[a model fitted to full electron-phonon transport (PBEsol, on bands fitted to HSE06's, with spin-orbit coupling)] zinc-blende BP: p-type PF_max (averaged over directions, model fitted to full electron-phonon matrix elements) = 120 μW/(cm K²)
[a learned potential, quasi-harmonic to first order, on a structure that the potential relaxed and DFT didn't] In2GeTe (space group No. 122): orientationally averaged coefficient of linear thermal expansion α at 300 K from a machine-learned interatomic potential = 6.5 ppm/K, linear thermal expansivity α averaged over 300–1000 K with a machine-learned force field = 6.9 ppm/K, Grüneisen parameter γ at 300 K (MLIP) = 0.72, (∂P/∂T)_V at 300 K from a machine-learned interatomic potential = 0.90 MPa/K, linear thermal expansion coefficient along the a axis at 300 K from a machine-learning potential = 7.0 ppm/K, linear thermal expansion coefficient along the b axis at 300 K from a machine-learned potential = 7.0 ppm/K
[r2SCAN+rVV10] Na4Pu3HfTe8 (sodium plutonium hafnium telluride) (space group No. 166): ΔE_f = -1.27 eV atom⁻¹
[DFT-r2SCAN] intermetallic Ca6Ir2Ag (space group No. 71): electronic DOS at the Fermi energy = 0.52 per eV per atom
[r2SCAN with HSE06's shift] amorphous Ge27Sb22Te51 (remark: a learned potential made the glass; this method failed a lab check: Tauc gap, between like materials): calculated Tauc gap = 0.495 eV
[DFT-r2SCAN] La2Zr2O7 (lanthanum zirconium oxide) (space group No. 227): static dielectric constant = 30.2; vs expt.: static permittivity = 25 (ceramic)
[DFT-r2SCAN] Rb2Cu2ThS4 (rubidium copper thorium sulfide) (space group No. 12): average Bader volume per Rb atom = 27.5 Å3, average Bader volume per Cu atom = 13.6 Å3, average Bader volume per Th atom = 20.4 Å3, average Bader volume per S atom = 29.3 Å3
[DFT-r2SCAN] intermetallic Cu4ZnIn (space group No. 216): electronic DOS at the Fermi energy = 0.40 per eV per atom
[r2SCAN with HSE06 band edges] Ba3Sr4O7 (space group Immm), O vacancy, site 4j at 0.5 0 0.07 (remark: further charges may be stable): PL band width W(300 K) for hole capture by the +1 state = 0.48 eV
[r2SCAN with HSE06 band edges] AgBiCr2O8 (silver bismuth chromium oxide) (space group No. 82), oxygen interstitial (remark: By its imaginary polar vibration the perfect crystal would distort at 0 K, and these numbers are for the undistorted form): (0/−2) charge transition level above the VBM = 1.66 eV, (0/−2) charge transition level below the CBM = 0.88 eV
[DFT-r2SCAN] Ga2Al2GeO8 (space group No. 12): energy above the convex hull = 5 meV atom⁻¹, energy of cohesion = 5.53 eV atom⁻¹, mass density = 4.91 g cm⁻³
[PET-OMat-S (machine-learned potential)] PbGeS2 (space group No. 123): volume per atom = 24.0 A^3/atom